Simulation summary

ScInN2(110) slab (P4/mmm, tetragonal), film thickness 4.6 Å by DFT (PBEsol) -> surface energy 1.0 J/m2
CoFe(010) slab (Cmmm, orthorhombic), film thickness 10.0 Å by DFT (PBEsol) -> surface energy 2.6 J/m2
Mn (Fm-3m), (001) surface, 13.8 Å film by DFT (PBE) (remark: doubtful: it includes the strain energy of another functional's geometry) -> surface energy 3.3 J/m2
LaBO3(101) slab (Pnma, orthorhombic) by r²SCAN+rVV10 -> surface energy 1.0 J/m2